First-principles data

NH4(HF)2F in Imm2 | derived from G0W0 from HSE06 | widening of HSE06's gap by G0W0: 3.46 eV
KCrS2 in R-3m | derived from spin-polarised G0W0 from HSE06 | widening of HSE06's gap by G0W0: 0.90 eV
CsCrS2 in R-3m, start: HSE06 | derived from spin-polarised G0W0 from HSE06 | widening of HSE06's gap by G0W0: 0.65 eV